Simulation summary

Compound; Space group; Case; Method; Remark; Formation energy with Fermi level in mid gap [eV]
Ga(IO3)3 (gallium iodate); P63; missing Ga atom, in equilibrium with the host's decomposition products; r2SCAN with HSE06 band edges; further charges may be stable; 2.67
Ca4N4Ti; P-1; missing Ca atom, Wyckoff position 2i (0.26, 0.77, 0.52), at the chemical potential limit that most favours the defect; r2SCAN with HSE06 band edges; -; 2.92